formula & space group & system & theory & result & measured \\
\hline
β-copper mercury iodide & I-42m, tetragonal & uniaxial strain ∥ [001]: +1.5% & GFN1-xTB (tight binding) & lowest optical phonon at the zone centre (negative if imaginary) 54.50 cm⁻¹ & - \\
tetragonal FePt₂Ni & P4/mmm, tetragonal & biaxially strained by +1% in the (001) plane & PET-OMat-S (machine-learned potential) & lowest optical phonon at the zone centre (negative if imaginary) 98.55 cm⁻¹ & - \\
davemaoite (calcium metasilicate) & Pm-3m, cubic & uniaxial strain ∥ [001]: -1% & GGA-PBEsol & lowest optical phonon at the zone centre (negative if imaginary) 220.4 cm⁻¹; mean electronic relative permittivity 3.826; long-wavelength refractive index (mean over directions) 1.956; birefringence (extraordinary less ordinary index) -0.005 & unstrained CaSiO3 (wollastonite, P-1): refractive index = 1.632 (at 589 nm, single listed value); unstrained CaSiO3 (wollastonite, triclinic, P-1): size of the birefringence = 0.014 (at 589 nm, natural mineral) \\
trigonal Be₃Zn₃S₅Se & P3m1, trigonal & biaxially strained by +1% in the (0001) plane & r²SCAN & lowest optical phonon at the zone centre (negative if imaginary) 47.73 cm⁻¹; mean electronic relative permittivity 5.298; long-wavelength refractive index (mean over directions) 2.302; birefringence (extraordinary less ordinary index) 0.017 & - \\
CaLaPdAg & Amm2 & - & MACE-MPA-0 (machine-learned potential) & lowest optical phonon at the zone centre (negative if imaginary) 66.65 cm⁻¹ & - \\
Sc4PSe3 & Pm-3m & +2% biaxial strain in the (111) plane, other dimensions held & HSE & lowest optical phonon at the zone centre (negative if imaginary) 78.28 cm⁻¹ & - \\
Ga3AlN2P2 & P3m1 & on the lattice of Ga3AlN2As2 & GGA-PBEsol & lowest optical phonon at the zone centre (negative if imaginary) 67.63 cm⁻¹ & - \\
monoclinic Ge₂BiGaTe₅ & Cm, monoclinic & - & GGA-PBEsol & lowest optical phonon at the zone centre (negative if imaginary) -83.69 cm⁻¹ & - \\
tetragonal Cu₂CdPbS₄ & I-42m, tetragonal & using the Cu₂CdGeS₄ cell parameters & PET-MAD-S 1.6 (machine-learned potential) & lowest optical phonon at the zone centre (negative if imaginary) 37.30 cm⁻¹ & - \\
orthorhombic Mo₅Ru₃ & Cmmm, orthorhombic & - & GGA-PBEsol & lowest optical phonon at the zone centre (negative if imaginary) -52.77 cm⁻¹ & - \\
trigonal SrAlGeH & P3m1, trigonal & biaxially strained by +1% in the (10-10) plane & r²SCAN & lowest optical phonon at the zone centre (negative if imaginary) 117.6 cm⁻¹ & - \\
Pt3RhCu2Al6 & I4mm & -2% biaxial strain in the (001) plane & GGA-PBEsol & lowest optical phonon at the zone centre (negative if imaginary) 59.57 cm⁻¹ & - \\
BCl3 & P63/m & at 3 GPa & HSE06+D3 & lowest optical phonon at the zone centre (negative if imaginary) 57.10 cm⁻¹ & - \\
rhombohedral BaLi₄P₂ & R-3m, rhombohedral & - & PET-OMat-S (machine-learned potential) & lowest optical phonon at the zone centre (negative if imaginary) 87.36 cm⁻¹ & - \\
tetragonal B₃N₂P & I-4m2, tetragonal & P = 10 GPa & GGA-PBEsol & lowest optical phonon at the zone centre (negative if imaginary) 348.7 cm⁻¹; mean lattice thermal conductivity at 300 K 264.8 W/(m K); lattice thermal conductivity across the c axis at 300 K 296.6 W/(m K); mean lattice thermal conductivity at 300 K with a single isotope of each element 295.0 W/(m K) & - \\
C & Fd-3m & +3.38% shear strain between [001] and [110] & GGA-PBEsol & lowest optical phonon at the zone centre (negative if imaginary) 1262 cm⁻¹; mean electronic relative permittivity 5.893; long-wavelength refractive index (mean over directions) 2.428 & unstrained C (diamond, Fd-3m): electronic permittivity = 5.7 (from n squared), refractive index = 2.4 (optical) \\
cubic ScCo₄Zn & F-43m, cubic & - & GGA-PBEsol & lowest optical phonon at the zone centre (negative if imaginary) 136.8 cm⁻¹ & - \\
tetragonal LaMnFeGe₂ & I-4m2, tetragonal & using the LaMnFeSi₂ cell parameters & GGA-PBEsol & lowest optical phonon at the zone centre (negative if imaginary) 119.0 cm⁻¹ & - \\
tetragonal HfV₃P₂ & I4mm, tetragonal & biaxially strained by -0.75% in the (110) plane & PET-OMAD-S (machine-learned potential) & lowest optical phonon at the zone centre (negative if imaginary) 125.4 cm⁻¹ & - \\
Sn2GeSi & C2 & +2.4% uniaxial strain along [100] & PET-OMat-S (machine-learned potential) & lowest optical phonon at the zone centre (negative if imaginary) 55.46 cm⁻¹ & - \\
LaSe2 & C2/m & - & HSE & lowest optical phonon at the zone centre (negative if imaginary) 56.25 cm⁻¹ & - \\
tetragonal TeO₂ (tellurium dioxide) & P4₂/mbc, tetragonal & - & r2SCAN+D3(BJ) & lowest optical phonon at the zone centre (negative if imaginary) -69.03 cm⁻¹ & - \\
orthorhombic B₄PAsSb₂ & Pmm2, orthorhombic & P = 2 GPa & r²SCAN & lowest optical phonon at the zone centre (negative if imaginary) 114.2 cm⁻¹ & - \\
trigonal NiSe₂ (nickel diselenide) & P-3m1, trigonal & biaxially strained by +1.2% in the (0001) plane & HSE06+D3(BJ) & lowest optical phonon at the zone centre (negative if imaginary) 132.0 cm⁻¹ & - \\